First-principles data

Q: What does r2SCAN+rVV10, from the optical spectrum give for IrPdPt (No. 129)?
A: The intraband plasma frequency is 6.32 eV.

Q: What does r2SCAN, from the optical spectrum give for Sc2TiN3 (No. 164)?
A: The intraband plasma frequency is 4.39 eV.

Task: estimate the r2SCAN, from the optical spectrum result for RbAu4Zn4 (No. 87).
Answer: intraband plasma frequency 6.13 eV

Q: What does r2SCAN, from the optical spectrum give for Sn4SbTe3 (No. 166)?
A: The intraband plasma frequency is 4.03 eV.